formula	space group	theory	result
TlTe (thallium monotelluride)	#140	DFT-PBEsol	volume of the unit cell (16 atoms) 502.8 Å³
GeSb2Te4 (GST124)	#119	DFT-PBEsol	unit cell volume 429.7 Å³; number of atoms in the cell 14; volume per atom 30.70 Å³
Si2S3Se	P1	HSE06+D3(BJ)	unit cell volume 144.4 Å³; number of formula units Z 1
rutile germania	#136	DFT-PBEsol	unit cell volume (6 atoms) 56.55 Å³
Li2SrSe2	#164	DFT-r2SCAN	unit cell volume 116.1 Å³; number of formula units Z 1
Tl4V2O7 (thallium pyrovanadate)	#164	DFT-r2SCAN	unit cell volume (13 atoms) 237.5 Å³
MoGeSi	#62	DFT (LDA)	unit cell volume 165.6 Å³; number of atoms in the cell 12
KGeTaO5	#15	DFT-r2SCAN	conventional cell volume 439.0 Å³; number of atoms in the cell 32
Be12Ta	I4/mmm	SevenNet-0 (machine-learned potential)	volume of the conventional unit cell 225.1 Å³; number of formula units Z 2
CsVCl6	#166	HISS	unit cell volume (hexagonal axes, Z = 3) 750.5 Å³; volume per atom 31.27 Å³
LaSnO2Br	#8	DFT-PBEsol	unit cell volume 613.1 Å³; number of formula units Z 6
Ga2Al2PAs3	#8	MACE-MPA-0 (machine-learned potential)	unit cell volume 365.3 Å³; number of atoms in the cell 16
BaCuO2 (barium cuprate)	#65	HSE12	unit cell volume (8 atoms) 119.9 Å³
Pd2PtCu	#65	DFT-r2SCAN	unit cell volume (Z = 2) 114.0 Å³
Na2O2 (sodium peroxide)	#189	HSE06+D3	cell volume V 139.0 Å³; number of formula units Z 3
V3Cr	P4/mmm	DFT (LDA)	unit cell volume (4 atoms) 48.33 Å³; volume per atom 12.08 Å³
chalcopyrite silver gallium telluride	-	DFT-PBEsol	unit cell volume 478.0 Å³; number of formula units Z 4; volume per atom 29.88 Å³
HfCrAuSi2	#119	DFT-PBEsol	unit cell volume (Z = 2) 155.8 Å³
HfTi2Mo3C6	#193	DFT-r2SCAN	unit cell volume 251.3 Å³; number of atoms in the cell 24
Hf3N2	#160	SevenNet-0 (machine-learned potential)	volume of the conventional unit cell (hexagonal axes, 15 atoms) 215.7 Å³
ZrNbV2N4	#123	PET-OMat-S (machine-learned potential)	cell volume V (8 atoms) 83.46 Å³
Zr6MnTe2	#189	DFT-r2SCAN	conventional cell volume 194.6 Å³; number of atoms in the cell 9; volume per atom 21.62 Å³
Al4GaN4As	#44	DFT-r2SCAN	unit-cell volume (20 atoms) 249.9 Å³; volume per atom 12.50 Å³
Ca2NbVO6	P21/c	r2SCAN+U	volume of the unit cell 232.8 Å³; number of atoms in the cell 20